Ba4O3F (No. 221) by r2SCAN → interband imaginary permittivity ε″ at 0.5 eV 3.4, interband imaginary permittivity ε″ at 0.75 eV 2.2, interband imaginary permittivity ε″ at 1 eV 0.73, interband imaginary permittivity ε″ at 1.25 eV 0.69, interband imaginary permittivity ε″ at 1.5 eV 0.55, interband imaginary permittivity ε″ at 2 eV 0.11
Zr2Ir3PtSi4 (No. 115) by r2SCAN → interband imaginary permittivity ε″ at 0.5 eV 36, interband imaginary permittivity ε″ at 0.75 eV 26, interband imaginary permittivity ε″ at 1 eV 22, interband imaginary permittivity ε″ at 1.25 eV 23, interband imaginary permittivity ε″ at 1.5 eV 28, interband imaginary permittivity ε″ at 2 eV 19
MgHf2Zr (P4/mmm) by r2SCAN → interband imaginary permittivity ε″ at 0.5 eV 63, interband imaginary permittivity ε″ at 0.75 eV 45, interband imaginary permittivity ε″ at 1 eV 41, interband imaginary permittivity ε″ at 1.25 eV 39, interband imaginary permittivity ε″ at 1.5 eV 35, interband imaginary permittivity ε″ at 2 eV 19
Ti2Ni9Sb (P4/mmm) by r2SCAN → interband imaginary permittivity ε″ at 3 eV 19, interband imaginary permittivity ε″ at 5 eV 7.8
Ta4GaGe (No. 124) by r2SCAN → interband imaginary permittivity ε″ at 0.5 eV 45, interband imaginary permittivity ε″ at 0.75 eV 33, interband imaginary permittivity ε″ at 1 eV 24, interband imaginary permittivity ε″ at 1.25 eV 23, interband imaginary permittivity ε″ at 1.5 eV 23, interband imaginary permittivity ε″ at 2 eV 22
TiAl3-type TaPd3 by r2SCAN → interband imaginary permittivity ε″ at 3 eV 37, interband imaginary permittivity ε″ at 5 eV 9.7
SrZn2Sb2 (No. 164) by r2SCAN+rVV10 → interband imaginary permittivity ε″ at 0.5 eV 0.68, interband imaginary permittivity ε″ at 0.75 eV 0.63, interband imaginary permittivity ε″ at 1 eV 0.65, interband imaginary permittivity ε″ at 1.25 eV 1.8, interband imaginary permittivity ε″ at 1.5 eV 3.2, interband imaginary permittivity ε″ at 2 eV 7.6
La2ZnO2 (No. 139) by r2SCAN → interband imaginary permittivity ε″ at 0.5 eV 17, interband imaginary permittivity ε″ at 0.75 eV 8.8, interband imaginary permittivity ε″ at 1 eV 5.4, interband imaginary permittivity ε″ at 1.25 eV 2.3, interband imaginary permittivity ε″ at 1.5 eV 2.1, interband imaginary permittivity ε″ at 2 eV 1.9